Simulation summary

compound, space group, system, theory, remark, result
Ta9VO25, I-4, "Fe incorporated on the Ta sublattice (Fe(Ta)), Wyckoff site 8g, x = 0.12, y = 0.68, z = 1.0, growth conditions minimizing the defect's E_form", r²SCAN with HSE06 band edges, further charges may be stable, E_form (EF at midgap) 1.73 eV
K2MoOCl5, Pnma, -, r²SCAN+U+rVV10, -, ΔHf -1.76 eV per atom
Ag3Cu3Al, R3m, "Pd incorporated on the Ag sublattice (PdAg) (site 3 of 3), sublattice concentration 1/12", r²SCAN+SOC, doubtful: it includes the strain energy of another functional's geometry, substitution energy E_sub -0.53 eV
In2Rh2O7, Fd-3m, -, r2SCAN, -, stiffness matrix element C11 358 GPa; stiffness matrix element C12 144 GPa; stiffness matrix element C44 62.9 GPa